Simulation summary

Within PBE+D3(BJ), TaNbS₄ [No. 164] is found to have a volume of the unit cell of 220.3 Å³ and a number of formula units Z of 2.

Cs₂SiP₂ [No. 72] was studied in PBE, where its unit-cell volume equals 686.4 Å³, its number of formula units Z equals 4 and its volume per atom equals 34.32 Å³.